{"formula": "CuNaSe", "sg": "P4/nmm, No. 129", "case": "element: Cu", "xc": "PET-MAD, harmonic (on a structure that the potential relaxed and DFT didn't)", "MLIP-predicted lowest ω_opt(Γ) (< 0 if imaginary) [cm⁻¹]": 66, "highest Γ-point phonon frequency without LO-TO splitting (machine-learning potential) [cm⁻¹]": 184, "minimum phonon frequency over cell-doubling q-points with a machine-learned interatomic potential (negative values denote imaginary frequencies) [cm⁻¹]": 33, "MLIP minimum phonon frequency ω_min (negative if imaginary, otherwise 0) [cm⁻¹]": 0, "phonon ω_max (MLIP) [cm⁻¹]": 207, "MLIP-predicted mean phonon wavenumber [cm⁻¹]": 127}
{"formula": "KCa4B3N6", "sg": "Im-3m", "xc": "a learned potential, harmonic, on a structure that the potential relaxed and DFT didn't", "MLIP-predicted lowest ω_opt(Γ) (< 0 if imaginary) [cm⁻¹]": -133, "highest Γ-point phonon frequency without LO-TO splitting (machine-learning potential) [cm⁻¹]": 1785, "minimum phonon frequency over cell-doubling q-points with a machine-learned interatomic potential (negative values denote imaginary frequencies) [cm⁻¹]": -149, "MLIP minimum phonon frequency ω_min (negative if imaginary, otherwise 0) [cm⁻¹]": -149, "phonon ω_max (MLIP) [cm⁻¹]": 1846}
{"formula": "B3Ca4NaO9", "sg": "C2, No. 5", "xc": "a learned potential, harmonic, on a structure that the potential relaxed and DFT didn't", "MLIP-predicted lowest ω_opt(Γ) (< 0 if imaginary) [cm⁻¹]": -57, "highest Γ-point phonon frequency without LO-TO splitting (machine-learning potential) [cm⁻¹]": 1319, "minimum phonon frequency over cell-doubling q-points with a machine-learned interatomic potential (negative values denote imaginary frequencies) [cm⁻¹]": -68, "MLIP minimum phonon frequency ω_min (negative if imaginary, otherwise 0) [cm⁻¹]": -71, "phonon ω_max (MLIP) [cm⁻¹]": 1425}
{"formula": "AsCaLi", "sg": "P6_3/mmc, No. 194", "xc": "a learned potential, harmonic, on a structure that the potential relaxed and DFT didn't", "MLIP-predicted lowest ω_opt(Γ) (< 0 if imaginary) [cm⁻¹]": 92, "highest Γ-point phonon frequency without LO-TO splitting (machine-learning potential) [cm⁻¹]": 441, "minimum phonon frequency over cell-doubling q-points with a machine-learned interatomic potential (negative values denote imaginary frequencies) [cm⁻¹]": -66, "MLIP minimum phonon frequency ω_min (negative if imaginary, otherwise 0) [cm⁻¹]": -66, "phonon ω_max (MLIP) [cm⁻¹]": 465}
{"formula": "HLiPd", "sg": "P4_2/mmc, No. 131", "case": "element: Pd", "xc": "a learned potential, harmonic, on a structure that the potential relaxed and DFT didn't", "MLIP-predicted lowest ω_opt(Γ) (< 0 if imaginary) [cm⁻¹]": 88, "highest Γ-point phonon frequency without LO-TO splitting (machine-learning potential) [cm⁻¹]": 1929, "minimum phonon frequency over cell-doubling q-points with a machine-learned interatomic potential (negative values denote imaginary frequencies) [cm⁻¹]": -259, "MLIP minimum phonon frequency ω_min (negative if imaginary, otherwise 0) [cm⁻¹]": -259, "phonon ω_max (MLIP) [cm⁻¹]": 2231}
{"formula": "PCl4", "sg": "Cm", "xc": "PET-MAD, harmonic (on a structure that the potential relaxed and DFT didn't)", "MLIP-predicted lowest ω_opt(Γ) (< 0 if imaginary) [cm⁻¹]": -22, "highest Γ-point phonon frequency without LO-TO splitting (machine-learning potential) [cm⁻¹]": 607, "minimum phonon frequency over cell-doubling q-points with a machine-learned interatomic potential (negative values denote imaginary frequencies) [cm⁻¹]": -29, "MLIP minimum phonon frequency ω_min (negative if imaginary, otherwise 0) [cm⁻¹]": -29, "phonon ω_max (MLIP) [cm⁻¹]": 617}
{"formula": "ClP8", "sg": "C2/m, No. 12", "xc": "a learned potential, harmonic, on a structure that the potential relaxed and DFT didn't", "MLIP-predicted lowest ω_opt(Γ) (< 0 if imaginary) [cm⁻¹]": 61, "highest Γ-point phonon frequency without LO-TO splitting (machine-learning potential) [cm⁻¹]": 499, "minimum phonon frequency over cell-doubling q-points with a machine-learned interatomic potential (negative values denote imaginary frequencies) [cm⁻¹]": 32, "MLIP minimum phonon frequency ω_min (negative if imaginary, otherwise 0) [cm⁻¹]": 0, "phonon ω_max (MLIP) [cm⁻¹]": 499, "MLIP-predicted mean phonon wavenumber [cm⁻¹]": 288}
{"formula": "Al3B4Li3O12", "sg": "I-43d, No. 220", "case": "element: Li", "xc": "a learned potential, harmonic, on a structure that the potential relaxed and DFT didn't", "MLIP-predicted lowest ω_opt(Γ) (< 0 if imaginary) [cm⁻¹]": 73, "highest Γ-point phonon frequency without LO-TO splitting (machine-learning potential) [cm⁻¹]": 1431, "minimum phonon frequency over cell-doubling q-points with a machine-learned interatomic potential (negative values denote imaginary frequencies) [cm⁻¹]": 56, "MLIP minimum phonon frequency ω_min (negative if imaginary, otherwise 0) [cm⁻¹]": 0, "phonon ω_max (MLIP) [cm⁻¹]": 1431, "MLIP-predicted mean phonon wavenumber [cm⁻¹]": 574}